NaCu(SO4)F (C2/c), element: Na | harmonic phonons (r2SCAN+U, with PBEsol+U's Born charges) | lowest optical phonon frequency at Γ from r2SCAN+U (negative if imaginary): 35 cm⁻¹ | highest zone-centre mode frequency from r²SCAN+U, neglecting LO–TO splitting: 1186 cm⁻¹ | lowest phonon frequency at cell-doubling wave vectors (r2SCAN+U, negative if imaginary): 31 cm⁻¹ | largest imaginary phonon frequency (r2SCAN+U, reported as negative, 0 if none): 0 cm⁻¹ | maximum phonon frequency (r2SCAN+U): 1214 cm⁻¹ | r²SCAN+U mean phonon frequency ⟨ω⟩: 424 cm⁻¹